Computed values

When Ru₂FeAl [Fm-3m, No. 225] (under biaxial strain of +1.6% in the (110) plane, other dimensions fixed) is calculated with MACE-MPA-0 (machine-learned potential) (remark: not the ground state), the energy relative to the unstrained cell is 11.06 meV/atom and the mean in-plane stress, positive in tension is 7.875 GPa.
When the point defect Ruᵢ in Ge-I (at the allowed chemical potentials that minimize its formation energy) is calculated with r2SCAN with HSE06 band edges (remark: further charges may be stable), the formation energy with Fermi level in mid gap is 3.98 eV.
We ran DFT-r2SCAN on Zn₂PdO₄ [Imma, No. 74] (300 K) and found that its median free path (heat carriers) is 150 nm, its median speed (heat carriers) is 3.0 km/s and its median lifetime (heat carriers) is 35 ps.
When ordered Zr₀.₅Ti₀.₅Ga [Pmmm, No. 47] is calculated with DFT-r2SCAN, the mean Bader basin volume (Zr) is 16.1 Å³, the mean Bader basin volume (Ti) is 12.2 Å³ and the mean Bader basin volume (Ga) is 20.1 Å³.
We ran r2SCAN+rVV10 on CaLaAgSe3 [Cmcm] and found that its calculated band gap is 1.8 eV.
We ran DFT-r2SCAN on CoFeTi4S8 [P-1] and found that its formation energy is -1.3 eV/atom.
When Pb substituting for Sn in D019 Ti3Sn [P63/mmc] (25% Pb) is calculated with DFT-HSE06, the density of states within about 0.4 eV of the Fermi level is 0.780 states/eV per atom.
We ran DFT-HSE06 on YbSe₂ [P4/nmm, No. 129] and found that its sizes of the largest moments within atomic spheres (Yb) is 0.71 μB.
We ran r2SCAN+U on Y₂NiFeO₆ [P2₁/c, No. 14] and found that its shear modulus is 74.9 GPa, its Young's modulus is 198 GPa, its Poisson ratio is 0.32, its density is 5.87 g/cm³, its hydrostatic bulk modulus is 184 GPa and its universal anisotropy index is 0.15.
When WRu3Cu2 [P4/mmm] is calculated with DFT-PBEsol, the lowest optical phonon at the zone centre (negative if imaginary) is 93.30 cm⁻¹.
When KLiNpBr₅ [C2/c, No. 15] is calculated with r2SCAN+U, the field gradient Vzz (K) is 1.91 ×10²¹ V/m², the field gradient's asymmetry (K) is 0.32, the quadrupole coupling size (K) is 2.78 MHz, the highest NQR line (K) is 1.41 MHz, the field gradient Vzz (Li) is 0.023 ×10²¹ V/m² and the field gradient's asymmetry (Li) is 0.30.
We ran DFT-PBEsol on a (110)-oriented slab of HfPt₂Au (~12 Å thick, outermost Au replaced by Cu) and found that its density of states within about 0.2 eV of the Fermi level is 0.368 states/eV per atom.
When La₂Cu₃AgGa₄ [P-4m2, No. 115] is calculated with DFT-r2SCAN, the width of hyperbolic range is 0.00 eV and the mean interband ε2 from 800 to 2500 nm is 32.
When BaCuScSeS₂ [Cmcm, No. 63] is calculated with r2SCAN + SOC, the valence spin splitting is 0.00 meV, the valence spin splitting coefficient α is 0.00 eV Å, the conduction spin splitting is 0.00 meV and the conduction spin splitting coefficient α is 0.00 eV Å.
We ran DFT-PBEsol on ordered PbS₀.₂₅Te₀.₇₅ [P4/mmm, No. 123] (under uniaxial strain of +2% in the [001] direction) and found that its volume is 32 Å³/atom.
We ran r2SCAN + SOC on Fe3C-type Pt₃Si (remark: The undoped crystal's own electrons and holes change the coefficient by 10 μV/K or more up to 10²¹ per cm³ at 300 K, up to 10²¹ at 600 K and up to 10²¹ at 900 K, and the second set's often at heavier doping and lower temperature too. Those values hang on the overlap, and on giving electrons and holes the same relaxation time) and found that its undoped Seebeck coefficient (c, 300 K) is 2 μV/K, its undoped Seebeck coefficient (c, 600 K) is 3 μV/K and its undoped Seebeck coefficient (c, 900 K) is 4 μV/K.
When Na₃Cr(CO₃)(PO₄) [P2₁/m, No. 11] is calculated with r2SCAN+U shifted to the HSE06 gap, the refractive index at long wavelengths is 1.59, the electronic permittivity is 2.52, the refractive index at 589 nm is 1.60, the birefringence at long wavelengths is 0.071, the birefringence at 589 nm is 0.075 and the Abbe number is 58.
When Zr₃TaPt₄Pd₈ [I4/mmm, No. 139] is calculated with PET-OMat-S (machine-learned potential), the formation energy is -0.8 eV/atom.
We ran DFT-r2SCAN on MgScGaO₄ [Imma, No. 74] and found that its mean on site force constant (Mg) is 184 N/m, its mean on site force constant (Sc) is 299 N/m, its mean on site force constant (Ga) is 306 N/m and its mean on site force constant (O) is 217 N/m.
We ran r2SCAN with HSE06 band edges on the point defect Sn_{Bi} in Bi₃Al₅O₁₂ [Ia-3d, No. 230] and found that its transition level above valence band (+1/-1) is 2.33 eV and its transition level below conduction band (+1/-1) is 2.04 eV.
We ran DFT-HSE06 on RuPS [P2₁/c, No. 14] and found that its electronic permittivity is 14.9, its refractive index is 3.86, its birefringence is 0.225, its reflectance below the gap is 0.346 and its electronic polarisability is 8.85 Å³ per formula unit.
We ran DFT-r2SCAN on YSc₂PbN [P4/mmm, No. 123] (face: (0 0 1)) and found that its share of the equilibrium shape on {001} is 26 %.
When the point defect In_{Pd} in CaPdAl₆ [P4/mmm, No. 123] (substituted fraction x = 1/4) is calculated with r2SCAN+SOC (remark: doubtful: it includes the strain energy of another functional's geometry), the substitution energy is 2.9 eV.
When CuNi₂(PO₄)₂ [P-1, No. 2] is calculated with r2SCAN+U, the elastic constant (C44) is 60.8 GPa, the elastic constant (C55) is 44.9 GPa, the elastic constant (C66) is 49.1 GPa, the elastic constant (C14) is -19.1 GPa, the elastic constant (C15) is 24.6 GPa and the elastic constant (C16) is 4.9 GPa.